With r²SCAN+U, we obtain for Ruddlesden-Popper Sr3Fe2O6 a magnetic moment of 0.00 μB per formula unit.
Calculations on V3MoO8 (No. 71) with DFT (LDA) yield a magnetic moment of 0.00 μB per formula unit.
With DFT (LDA), we obtain for Mg4OsN4 (No. 215) (remark: doubtful) a magnetic moment of 0.00 μB per formula unit.
With r²SCAN+rVV10, we obtain for BaNiRuP2 (P4/nmm) a magnetic moment of 0.00 μB per formula unit.
Calculations on Cl2O3 (No. 19) with r²SCAN+D4 yield a magnetic moment of 0.00 μB per formula unit.
Calculations on Y2GeP (No. 63) with hybrid DFT (HSE06) yield a magnetic moment of 0.00 μB per formula unit.
With DFT (r2SCAN), we obtain for CrPtS4 (No. 10) (remark: another spin order may be lower) a magnetic moment of 2.58 μB per formula unit.
Calculations on Cd2CrO4 (No. 69) with DFT (r2SCAN) (remark: not the ground state) yield a magnetic moment of 0.00 μB per formula unit.
Calculations on Fe2Ga3 (P-3m1) with MS-PBEl (remark: other calculations of this phase find no net moment) yield a magnetic moment of 4.19 μB per formula unit.
With DFT (r2SCAN), we obtain for MoFeP (No. 62) (remark: the magnetic order is undecided) a magnetic moment of 0.00 μB per formula unit.
With PBEsol+SOC, we obtain for Na2MnSiSe4 (P-4) a magnetic moment of 0.00 μB per formula unit.
Calculations on Ba2PbPuS5 (No. 36) with r²SCAN+rVV10 yield a magnetic moment of 0.00 μB per formula unit.
With r²SCAN+rVV10, we obtain for Bi3AsTe2 (C2/c) a magnetic moment of 0.00 μB per formula unit.
Calculations on Ta10Mo7S2 (I4/mmm) with r²SCAN+rVV10 yield a magnetic moment of 0.00 μB per formula unit.
Calculations on alpha-BaZn2As2 (Pnma) with r²SCAN+rVV10 yield a magnetic moment of 0.00 μB per formula unit.
Calculations on Ba2CuCrF8 (No. 69) with DFT-PBEsol (remark: another spin order may be lower) yield a magnetic moment of 3.70 μB per formula unit.
With r²SCAN+rVV10, we obtain for AgAm2Cl8 (C2/m) a magnetic moment of 11.0 μB per formula unit.
With r²SCAN+rVV10, we obtain for Ag2HgGeSeS3 (No. 8) a magnetic moment of 0.00 μB per formula unit.
With r²SCAN+rVV10, we obtain for CsKSn2O3 (No. 166) a magnetic moment of 0.00 μB per formula unit.
Calculations on MnFe2Ni3 (P2/m) with DFT-PBEsol (remark: another spin order may be lower) yield a magnetic moment of 8.80 μB per formula unit.
With DFT-PBEsol, we obtain for Co21Ge2B6 (No. 225) a magnetic moment of 18.81 μB per formula unit.
Calculations on GdNiIn2 (No. 63) with DFT-PBEsol yield a magnetic moment of 7.27 μB per formula unit.
With r²SCAN+U, we obtain for Ni3SiO5 (No. 2) (remark: the magnetic order is undecided) a magnetic moment of 1.00 μB per formula unit.
Calculations on Ba3Ag2O5 (No. 71) with DFT (r2SCAN) yield a magnetic moment of 0.00 μB per formula unit.
With hybrid DFT (HSE06), we obtain for MnFeIr4Ga8 (No. 12) (remark: another spin order may be lower) a magnetic moment of 6.18 μB per formula unit.
With DFT (r2SCAN), we obtain for LaCu9Ga2 (No. 141) a magnetic moment of 0.00 μB per formula unit.
With DFT (r2SCAN), we obtain for Cu2ZrF8 (No. 23) a magnetic moment of 0.00 μB per formula unit.
With DFT (r2SCAN), we obtain for Li2MgSiTe3Se (No. 7) a magnetic moment of 0.00 μB per formula unit.
Calculations on Ga2O3 (No. 9) with hybrid DFT (HSE06) yield a magnetic moment of 0.00 μB per formula unit.
With DFT (r2SCAN), we obtain for KCuIn2S4 (No. 82) a magnetic moment of 0.00 μB per formula unit.
With DFT (r2SCAN), we obtain for Sc2BiO (No. 129) a magnetic moment of 0.00 μB per formula unit.
With DFT (r2SCAN), we obtain for V8Cr4Ni3Si (No. 65) a magnetic moment of 0.00 μB per formula unit.